Compound	Symmetry	Functional	Result
CaPtH2	R-3m	HSE	conventional cell volume (hexagonal axes, Z = 3) 174.7 Å³; volume per atom 14.56 Å³
SC16 gallium arsenide	Pa-3	GFN1-xTB (tight binding)	conventional cell volume 353.7 Å³; number of formula units Z 8; volume per atom 22.10 Å³
ordered PbTe0.5Se0.5	Pmc2_1	rev-vdW-DF2	conventional cell volume (8 atoms) 258.7 Å³
CaIr2Si2	I4/mmm	GGA-PBE	conventional cell volume 169.3 Å³; number of formula units Z 2